DFT results

crystal  space group  functional  imaginary part of the dielectric constant due to interband transitions at 0.5 eV  imaginary part of the dielectric constant due to interband transitions at 0.75 eV  imaginary part of the dielectric constant due to interband transitions at 1 eV  imaginary part of the dielectric constant due to interband transitions at 1.25 eV  imaginary part of the dielectric constant due to interband transitions at 1.5 eV  imaginary part of the dielectric constant due to interband transitions at 2 eV
Al4CuRu3  Pmmm  r2SCAN  26  23  21  21  17  18
InSc4N2S  P-6m2  r2SCAN  19  14  14  14  9.7  9.4